K5NaSe3 [P-62m]; PET-MAD-S 1.6 (machine-learned potential); volume of the unit cell: 319.4 Å³; number of formula units Z: 1; volume per atom: 35.48 Å³